First-principles data

Formula, Space group, System, Functional, Remark, Total magnetic moment per atom [μ_B/atom]
tetragonal In5Se8, "P-42m, #111", -, DFT (r2SCAN), the magnetic order is undecided, 0.1
CrFrSe2, -, "(11-20)-oriented film, ca. 8 Å thick, in the ordered crystal's own setting", MGGAC, -, 0.8
hexagonal Co3RuZr2, "P6_3/mmc, #194", -, DFT (r2SCAN), -, 0.0
Mo3Te2Se4, Cm, -, r²SCAN+rVV10, -, 0.0
cubic C4CrNb3, "Pm-3m, #221", -, WC, -, 0.3
orthorhombic AuNbRhRu, "Pmmm, #47", -, DFT (r2SCAN), -, 0.1
triclinic Mg4O10Sn3, "P-1, #2", -, DFT (r2SCAN), -, 0.0
monoclinic AgF9Pd3, "C2/c, #15", -, DFT (r2SCAN), -, 0.0
tetragonal Fe2Ge3, "P-4c2, #116", -, PBE+D3, -, 0.0
GaAlN2, P3m1, -, r²SCAN+rVV10, -, 0.0
monoclinic Ag2CuO6Pt2, "C2/m, #12", -, r²SCAN+U, -, 0.0
hexagonal Ga3Y5, "P6_3/mcm, #193", -, DFT (r2SCAN), -, 0.1